{"formula": "monoclinic hafnium iodide", "sg": "C2/c", "case": "Ho atom occupying a Hf lattice site", "xc": "r2SCAN+rVV10 with HSE06 band edges", "remark": "further charges may be stable", "full width at half maximum of the emission band at 300 K for electron capture at charge 0 [eV]": 0.49}
{"formula": "orthorhombic yttrium orthoscandate", "sg": "Ibca", "case": "Sc vacancy, Wyck. 8b, frac. coords. 0.25 0.25 0.25", "xc": "r2SCAN with HSE06 band edges", "remark": "further charges may be stable", "full width at half maximum of the emission band at 300 K for electron capture at charge -2 [eV]": 0.66}
{"formula": "trigonal Mg2SrN2", "sg": "P-3m1", "case": "N vacancy", "xc": "r2SCAN with HSE06 band edges", "remark": "further charges may be stable", "full width at half maximum of the emission band at 300 K for electron capture at charge +2 [eV]": 0.47}
{"formula": "tetragonal Bi4KF13", "sg": "I-4", "case": "native F interstitial", "xc": "r2SCAN with HSE06 band edges", "full width at half maximum of the emission band at 300 K for electron capture at charge 0 [eV]": 0.90}
{"formula": "rhombohedral Al7GaO12", "sg": "R-3", "case": "Mg atom occupying a Ga lattice site", "xc": "r2SCAN with HSE06 band edges", "remark": "further charges may be stable", "full width at half maximum of the emission band at 300 K for electron capture at charge 0 [eV]": 0.80}
{"formula": "RbTmO2", "sg": "R-3m", "case": "Mg on Tm's site", "xc": "r2SCAN with HSE06 band edges", "full width at half maximum of the emission band at 300 K for electron capture at charge 0 [eV]": 0.66}
{"formula": "tetragonal BeAg2GeSe4", "sg": "I-4", "case": "Ge-on-Be antisite defect", "xc": "r2SCAN with HSE06 band edges", "remark": "further charges may be stable", "spectral width of the emission at T = 300 K (h⁺ capture, initial q = +1) [eV]": 0.34}
{"formula": "monoclinic strontium gallate", "sg": "P2_1/c", "case": "N atom occupying an O lattice site, atomic position 4e: 0.45, 0.14, 0.47", "xc": "r2SCAN with HSE06 band edges", "spectral width of the emission at T = 300 K (h⁺ capture, initial q = -1) [eV]": 0.75}